Q: What does r2SCAN give for Sc3Ga2B4Al3N12 [P3]?
A: The unit-cell volume is 235.7 Å³ and the number of formula units Z is 1.

Task: estimate the PET-MAD-S 1.6 (machine-learned potential) result for cubic Li<sub>2</sub>CuSn [F-43m, cubic].
Answer: unit-cell volume 243.8 Å³ and number of formula units Z 4

Task: estimate the PBE+D3 result for C54-titanium disilicide.
Answer: unit-cell volume 325.4 Å³, number of formula units Z 8 and volume per atom 13.56 Å³

Q: What does r2SCAN give for tetragonal Zn<sub>2</sub>PCl [I-42d, tetragonal]?
A: The unit-cell volume is 350.2 Å³ and the number of atoms in the cell is 16.

Q: What does r2SCAN give for hexagonal Y2O2S [P-3m1]?
A: The unit-cell volume (5 atoms) is 82.20 Å³.

Q: What does r²SCAN+U give for orthorhombic Mn<sub>2</sub>PtO<sub>6</sub> [P2<sub>1</sub>2<sub>1</sub>2, orthorhombic]?
A: The unit-cell volume (18 atoms) is 175.5 Å³.

Task: estimate the r2SCAN result for trigonal Ta<sub>2</sub>TiNb<sub>3</sub>C<sub>6</sub> [P3m1, trigonal].
Answer: unit-cell volume 166.3 Å³, number of atoms in the cell 12 and volume per atom 13.86 Å³

Task: estimate the TM result for ScAg3As2O8 [C2/m].
Answer: unit-cell volume (Z = 2) 373.4 Å³ and volume per atom 13.34 Å³

Q: What does r²SCAN+SOC give for Zr2SiC [P63/mmc]?
A: The unit-cell volume is 129.7 Å³ and the number of atoms in the cell is 8.

Task: estimate the PET-OMAD-S (machine-learned potential) result for orthorhombic GaAlAsSb [Pmc2<sub>1</sub>, orthorhombic].
Answer: unit-cell volume (8 atoms) 205.7 Å³

Task: estimate the MACE-MPA-0 (machine-learned potential) result for tetragonal BaRu<sub>2</sub>Bi<sub>2</sub> [I4/mmm, tetragonal].
Answer: unit-cell volume 255.1 Å³ and number of formula units Z 2

Q: What does r2SCAN give for monoclinic CdC<sub>2</sub>O<sub>5</sub> [C2, monoclinic]?
A: The unit-cell volume is 183.5 Å³ and the number of formula units Z is 2.

Q: What does r2SCAN give for double perovskite Ba<sub>2</sub>CaMoO<sub>6</sub>?
A: The unit-cell volume is 590.8 Å³ and the number of atoms in the cell is 40.

Q: What does r2SCAN give for rhombohedral Au<sub>4</sub>Zn<sub>3</sub>Al [R-3m, rhombohedral]?
A: The unit-cell volume (hexagonal axes) is 376.6 Å³, the number of formula units Z is 3 and the volume per atom is 15.69 Å³.

Task: estimate the r2SCAN result for tetragonal Sc<sub>3</sub>RuAg<sub>2</sub> [P4/mmm, tetragonal].
Answer: unit-cell volume 112.0 Å³ and number of formula units Z 1

Task: estimate the r²SCAN+D3 result for luberoite (Pt<sub>5</sub>Se<sub>4</sub>).
Answer: unit-cell volume (Z = 2) 332.8 Å³